Computed values

Task: estimate the r2SCAN+U+rVV10 result for Tl3CoCl6 [Cmc21].
Answer: states at the Fermi level per eV per atom of its element (Tl 6s) 0.55, states at the Fermi level per eV per atom of its element (Tl 6p) 0.043, states at the Fermi level per eV per atom of its element (Co 3d) 0.19 and states at the Fermi level per eV per atom of its element (Cl 3p) 0.43

Q: What does DFT (r2SCAN) give for Ba3EuIr2O9 [C2/c]?
A: The states at the Fermi level per eV per atom of its element (Ba 5d) is 0.037, the states at the Fermi level per eV per atom of its element (Eu 5d) is 0.024, the states at the Fermi level per eV per atom of its element (Eu 4f) is 0.46, the states at the Fermi level per eV per atom of its element (Ir 5d) is 0.84 and the states at the Fermi level per eV per atom of its element (O 2p) is 0.17.